TiSe5 (Cmcm) by rev-vdW-DF2 => net moment 0.0 μB per atom
Rb2CePa2Te6 (C2/m) by r2SCAN+rVV10 => net moment 0.4 μB per atom
La5P3Te (Cmcm) by hybrid DFT (HSE06) => net moment 0.1 μB per atom
Sc12Ni6Sn (Im-3) by DFT (r2SCAN) => net moment 0.1 μB per atom
Ga2RuO5 (R-3m) by DFT (r2SCAN) (remark: the magnetic order is undecided) => net moment 0.0 μB per atom
Cr2GeN (P6_3/mmc), on the lattice of Ti2GeN by v2-sregTM => net moment 1.2 μB per atom
CrNb5O4 (P4/mmm) by DFT (r2SCAN) => net moment 0.0 μB per atom
KVSe2O8 (C2/m), on the lattice of KVS2O8 by LDA+U+SOC => net moment 0.2 μB per atom